Calculated properties

Q: What does GGA-PBE give for SiC [P-6m2]?
A: The volume of the unit cell (2 atoms) is 18.25 Å³.

Q: What does GGA-PBEsol give for HfZr2Ti2N5 [I4mm]?
A: The unit-cell volume is 217.0 Å³ and the number of atoms in the cell is 20.

Task: estimate the r²SCAN result for BiAlOsO6 [P312].
Answer: unit cell volume (Z = 1) 109.1 Å³

Task: estimate the BLYP result for C14 Laves phase HfMn2.
Answer: volume of the unit cell (Z = 4) 176.9 Å³

Q: What does r²SCAN give for Th2Ni17 [R-3m]?
A: The unit cell volume (hexagonal axes, Z = 3) is 714.2 Å³.

Task: estimate the GGA-PBEsol result for In4Al2P3Sb3 [P3m1].
Answer: unit cell volume 336.7 Å³, number of atoms in the cell 12 and volume per atom 28.06 Å³

Q: What does optB88-vdW give for RbCdYBr3Cl3 [P1] (remark: doubtful: it relaxed to a cell whose proportions differ from the given one's by over 8%)?
A: The unit cell volume is 304.4 Å³, the number of atoms in the cell is 9 and the volume per atom is 33.82 Å³.

Q: What does HSE give for Ga4PSb3 [Cm]?
A: The unit cell volume is 426.1 Å³ and the number of atoms in the cell is 16.

Task: estimate the r²SCAN result for Ti3W3B4 [Amm2].
Answer: unit cell volume 226.0 Å³ and number of formula units Z 2

Task: estimate the r²SCAN result for Co3Ga [Fm-3m].
Answer: unit cell volume 182.7 Å³ and number of formula units Z 4

Q: What does GGA-PBE give for hexagonal diamond Si [P63/mmc]?
A: The unit cell volume (4 atoms) is 81.67 Å³ and the volume per atom is 20.42 Å³.

Task: estimate the r²SCAN+rVV10 result for TlSn2I5 [I4/mcm].
Answer: conventional cell volume 1179 Å³ and number of formula units Z 4